monoclinic In1 S8 Zr5 (space group C2/m) | DFT-r2SCAN | unscreened free-carrier plasma energy ħω_p 1.90 eV | smallest principal value of unscreened ħω_p 1.23 eV | ħω of the lowest plasmon 19.32 eV | percentage of solar radiation absorbed by an opaque slab 61 % | daylight transmittance of a 10 nm film 67 % | width of the hyperbolic frequency range 0.00 eV
orthorhombic AlOBr (aluminium oxybromide) (space group Pca2₁) | r²SCAN+rVV10 | heat of formation -2.40 eV per atom
TaTe₄(100)/CuAu₃(111) | r²SCAN+rVV10 | work per unit area to separate the interface into two free surfaces 0.948 J/m2 | minimum interfacial distance 2.55 Å | work function difference (TaTe₄ minus CuAu₃) -0.376 eV
tetragonal Au1 Nb2 V1 (space group P4/mmm) | DFT-PBEsol | lowest zone-center optical phonon frequency (negative if imaginary) 122.7 cm^-1
CeCuTeS (space group P21/c) | DFT-r2SCAN | main component V_zz of the EFG tensor at Cu -1.74 ×10²¹ V/m² | η_Q(Cu) 0.37 | absolute value of eQV_zz/h at the copper nucleus 9.28 MHz | highest-frequency Cu NQR line 4.75 MHz | main component V_zz of the EFG tensor at Te 22.0 ×10²¹ V/m² | η_Q(Te) 0.58
tetragonal Ge1 N2 Zn2 (space group I4₁/amd) | DFT-r2SCAN | heat of formation 0.01 eV per atom
tetragonal Rh2 Sn1 Y1(213) (space group I4/mmm) | DFT-r2SCAN | work function Φ 3.32 eV
CoBO3 (space group P-31c) | DFT-r2SCAN | largest eigenvalue of κ_lat (r2SCAN, phonon BTE, T = 300 K) 54.42 W/(m·K)
rhombohedral Dy1 Rb1 S2 (space group R3̄m), Zr at the Dy position (Zr_Dy) | r²SCAN+rVV10 with HSE06 band edges (remark: further charges may be stable) | no-phonon line energy for hole trapping by the defect in charge state 0 2.45 eV | reorganisation energy λ for hole capture by a centre of charge 0 0.41 eV | mean energy of the phonons coupled to hole capture by a centre of charge 0 33 meV | lower bound on the HR factor for hole capture at charge 0 12.3 | classical nonradiative hole-trapping barrier (defect charge 0 before capture) 2.58 eV | peak emission energy E_em for hole capture at charge 0 (if radiative) 2.04 eV
rhombohedral Cd1 In4 S1 Sb4 (space group R3m), neutral S vacancy (V_S) | r²SCAN+rVV10 | change in total supercell magnetisation on introducing a vacancy 0.00 μ_B
monoclinic Ce1 Cs3 La2 Se6 (space group C2/m) | r²SCAN+rVV10 | volume per atom 35.5 A^3/atom
NbAs(001)/PtSi(011) | r²SCAN+rVV10 | minimum interfacial distance 2.59 Å
cubic Cs2 F6 K1 Rh1 (space group Fm3̄m) | DFT-HSE06 | heat of formation -2.57 eV per atom
monoclinic Ni1 Sc2 Si1 (space group P2₁/m) | DFT-r2SCAN | unscreened free-carrier plasma energy ħω_p 1.92 eV | smallest principal value of unscreened ħω_p 0.88 eV | ħω of the lowest plasmon 15.12 eV | plasmonic figure of merit −ε′/ε″ at 633 nm 0.09 | percentage of solar radiation absorbed by an opaque slab 44 % | daylight transmittance of a 10 nm film 27 %
Ca5Ag2Si2 (space group Cmce) | DFT-r2SCAN | 400–700 nm absorption cross section per volume of a sphere in water in the small-particle limit 21 μm²/μm³ | 700–1350 nm absorption cross section per volume of a sphere in water in the small-particle limit 9.8 μm²/μm³
monoclinic Ag2 Ga2 Se1 Te3 (space group C2), free holes | HSE06 + spin-orbit coupling | Seebeck coefficient (1e+18 cm⁻³ doping, 900 K) 609 μV K⁻¹ | Seebeck coefficient (1e+19 cm⁻³ doping, 900 K) 415 μV K⁻¹ | Seebeck coefficient (1e+20 cm⁻³ doping, 900 K) 235 μV K⁻¹ | Seebeck coefficient (1e+21 cm⁻³ doping, 900 K) 95 μV K⁻¹
hexagonal Br2 H1 La1 (space group P6₃/mmc) | r²SCAN+rVV10 | bandgap pressure coefficient α_P -69.9 meV/GPa | calculated band gap volume deformation potential 1.49 eV | calculated direct-gap volume deformation potential a_V 1.49 eV | K 21.3 GPa
YZn3N3 (space group P63/mmc), Cr on Zn's site, site 4f at 1/3 2/3 0.63, in equilibrium with the phases into which the crystal would decompose | r²SCAN with HSE06 band edges | midgap formation energy 1.43 eV
PdPtF6 (space group R-3) | r²SCAN0 | calculated E_g^dir 4.93 eV | ρ 6.59 g/cc | energy above the convex hull of competing phases -105 meV per atom
orthorhombic calcium metatantalate, CB electrons | HSE06 + spin-orbit coupling | Seebeck coefficient (1e+18 cm⁻³ doping, 900 K) -744 μV K⁻¹ | Seebeck coefficient (1e+19 cm⁻³ doping, 900 K) -546 μV K⁻¹ | Seebeck coefficient (1e+20 cm⁻³ doping, 900 K) -349 μV K⁻¹ | Seebeck coefficient (1e+21 cm⁻³ doping, 900 K) -166 μV K⁻¹
amorphous Si₄₀N₄₀O₂₀ (at.%), native O interstitial (Oᵢ), site-averaged | DFT-HSE06 (remark: this method failed its lab check in oxides; a learned potential made the glass; only 1 of 6 sites gave a value) | effective Hubbard U in charge state 0 2.38 eV
monoclinic Ag9 Cu3 Sn4 (space group Pm) | DFT (LDA) (remark: doubtful: it includes the strain energy of another functional's geometry) | heat of formation 0.05 eV per atom
rhombohedral ZnSiO₃ (zinc metasilicate) (space group R32), neutral O vacancy (V_O) (2-fold site), 40 atoms per supercell, pure elements as reference | DFT-PBEsol | energy of formation 6.04 eV
Ti0.5Zr0.5Si2 (space group Cmcm), random alloy | DFT-r2SCAN | heat of mixing 29.2 meV per atom | Ω (regular solution model) 0.350 eV per shared site | ρ 4.48 g/cc | relative excess volume V^E/V_Vegard 0.7 %